Calculations on n-type conduction in ZnGaAlO4 in Imma with r2SCAN with spin–orbit coupling yield a Seebeck coefficient S at T = 300 K and doping concentration 1e+18 cm⁻³ of -345 μV K⁻¹, a Seebeck coefficient S at T = 300 K and doping concentration 1e+19 cm⁻³ of -161 μV K⁻¹ and a Seebeck coefficient S at T = 300 K and doping concentration 1e+20 cm⁻³ of -45 μV K⁻¹.
Calculations on holes in Bi2Ti4O11 in C2/c with r2SCAN with spin–orbit coupling yield a Seebeck coefficient S at T = 300 K and doping concentration 1e+18 cm⁻³ of 644 μV K⁻¹, a Seebeck coefficient S at T = 300 K and doping concentration 1e+19 cm⁻³ of 445 μV K⁻¹, a Seebeck coefficient S at T = 300 K and doping concentration 1e+20 cm⁻³ of 247 μV K⁻¹ and a Seebeck coefficient S at T = 300 K and doping concentration 1e+21 cm⁻³ of 67 μV K⁻¹.
Calculations on n-type conduction in Na3BiO(OH)4·2H2O in P-1 with HSE06 with spin–orbit coupling yield a Seebeck coefficient S at T = 300 K and doping concentration 1e+18 cm⁻³ of -630 μV K⁻¹, a Seebeck coefficient S at T = 300 K and doping concentration 1e+19 cm⁻³ of -431 μV K⁻¹, a Seebeck coefficient S at T = 300 K and doping concentration 1e+20 cm⁻³ of -234 μV K⁻¹ and a Seebeck coefficient S at T = 300 K and doping concentration 1e+21 cm⁻³ of -52 μV K⁻¹.
Calculations on electrons in Bi(BF4)3 in P63/m with r2SCAN with spin–orbit coupling (remark: The electrons are so heavy that they may hop rather than move in bands, which the calculation assumes) yield a Seebeck coefficient S at T = 300 K and doping concentration 1e+18 cm⁻³ of -770 μV K⁻¹, a Seebeck coefficient S at T = 300 K and doping concentration 1e+19 cm⁻³ of -572 μV K⁻¹, a Seebeck coefficient S at T = 300 K and doping concentration 1e+20 cm⁻³ of -372 μV K⁻¹ and a Seebeck coefficient S at T = 300 K and doping concentration 1e+21 cm⁻³ of -168 μV K⁻¹.